Computed values

Si2Te (Cmcm) | r²SCAN+D4 | shear modulus G 21 GPa | tensile modulus 52 GPa
SrIrP (P2_13) | r2SCAN | N(E_F) including spin-orbit coupling 0.21 per eV per atom
Tm2Ni3B6 (Cmmm) | r2SCAN | ε_2^inter(3 eV) 12 | ε_2^inter(5 eV) 6.1
Cs3Mn3V4O16 (P-1) | r²SCAN+U | mean-field critical temperature 145 K | Curie-Weiss temperature θ_CW 128 K | magnon bandwidth 45 meV
CaLa3Mn4O10 (Pc) | r²SCAN+U | principal EFG component V_zz at the Ca site 2.28 ×10²¹ V/m² | η_Q(Ca) 0.44 | magnitude of e²qQ/h at the Ca site 2.25 MHz | Ca NQR frequency ν_NQR (highest line) 0.473 MHz
TaVO5 (100) on Si2N2O (100) | r²SCAN+rVV10 | closest atomic contact across the interface 1.61 angstrom
CuSnBi (P6_3mc), at 4 GPa | PET-MAD-S 1.6 (machine-learned potential) | lowest optical phonon frequency at Γ (imaginary shown as negative) 43.49 1/cm
MnPd7As2 (I4/mmm) | r2SCAN | elastic stiffness constant C11 203 GPa | elastic stiffness constant C12 131 GPa | elastic stiffness constant C13 133 GPa | elastic stiffness constant C33 193 GPa | elastic stiffness constant C44 59.1 GPa | elastic stiffness constant C66 56.5 GPa
K2BeSi4 (Pmmn) | r2SCAN | ΔE_f 0.04 eV per atom
Ta2VC2 (C2/m), (001) surface, ending in V over TaC | r2SCAN | isotropic surface stress f (tensile positive) 1.2 N/m
CaAcInBr6 (P-31c) | r²SCAN+rVV10 | occupation n_5s per In atom 2.0 | occupied In 5s band centre relative to the VBM -2.20 eV | occupation n_5p per In atom 0.8 | occupation n_6d per Ac atom 1.6 | occupation n_5f per Ac atom 0.4 | occupied Ac 5f band centre relative to the VBM -2.17 eV
YFe3 (R-3m) | r²SCAN0 | ΔE_f 0.03 eV per atom
K2TcF6 (P-3m1) | r²SCAN shifted to the HSE06 gap | direct absorption onset at α = 1 μm⁻¹ 4.51 eV | computed absorption onset relative to the band gap 0.09 eV | direct absorption onset at α = 10 μm⁻¹ 7.41 eV | direct optical absorption coefficient α at λ = 589 nm 0.00 per μm | photovoltaic efficiency limit of a 0.5 μm film from direct optical transitions 0.0 %
CeRhAs (Pnma) | r²SCAN+D4 (remark: in its own antiferromagnetic order) | magnetic moment 0.00 μB per atom
Y3Fe2Ge3 (Cmcm) | r2SCAN | intraband plasma frequency 1.80 eV | rms Fermi velocity ⟨v_F²⟩^(1/2) 2.29 ×10⁵ m/s | ρλ 37.0 ×10⁻¹⁶ Ω m² | smallest principal plasma frequency 0.78 eV | maximum Drude plasma frequency 2.21 eV | best-axis ρλ 24.8 ×10⁻¹⁶ Ω m²
TaRhGa2 (P4/mmm) | r2SCAN | ⟨V_Bader⟩(Ta) 16.6 Å^3 | ⟨V_Bader⟩(Rh) 16.6 Å^3 | ⟨V_Bader⟩(Ga) 13.1 Å^3
Ba2Sr2Pd (P4/mmm), neutral nitrogen at an interstitial site, 30-atom cell | HSE06 | electronic density of states near the Fermi level (within about 0.4 eV) 0.640 states/eV per atom
MnPt3Al (C2/c) | r2SCAN | ⟨V_Bader⟩(Mn) 9.6 Å^3 | ⟨V_Bader⟩(Pt) 19.6 Å^3 | ⟨V_Bader⟩(Al) 5.2 Å^3
Ca2InAlSe5 (Cmc2_1), at 300 K | r²SCAN+rVV10 | wavenumber below which modes carry 50% of the heat in a polycrystal with 100 nm grains 56 1/cm | wavenumber below which modes carry 90% of the heat in a polycrystal with 100 nm grains 167 1/cm
V2Pd9Zn (P4/mmm) | r²SCAN with spin–orbit coupling | anisotropy constant K -0.045 MJ/m³ | MAE -0.024 meV per magnetic atom
Rb3DyTm2Te6 (C2/m) | r²SCAN+rVV10 shifted to the HSE06 gap | long-wavelength limit of the optical refractive index n_∞ 2.46 | high-frequency dielectric constant ε_∞ 6.06 | 589 nm refractive index 2.73 | optical anisotropy Δn in the long-wavelength limit 0.144 | birefringence at 589 nm 0.251 | direct absorption onset at α = 1 μm⁻¹ 2.99 eV
Ta2W2Ru (I4/mmm) | r²SCAN+rVV10 | electronic density of states near the Fermi level (within about 0.2 eV) 0.677 states/eV per atom
zinc-blende GaAs, antisite arsenic on the gallium sublattice neighboring gallium-site zinc | HSE06 (remark: shallow levels aren't counted) | highest stable charge state 1 e | lowest stable charge state q_min -1 e
SmBO3 (P-1), oxygen monovacancy, site 2i at 0.03 0.03 0.77, in the growth that favours it most | r²SCAN with HSE06 band edges (remark: further charges may be stable) | energy of formation for net charge +2 with the electron chemical potential at the VBM -6.19 eV | energy of formation for net charge +1 with the electron chemical potential at the VBM -1.65 eV | energy of formation for net charge 0 with the electron chemical potential at the VBM 1.93 eV | energy of formation for net charge -1 with the electron chemical potential at the VBM 7.64 eV | energy of formation for net charge -2 with the electron chemical potential at the VBM 13.46 eV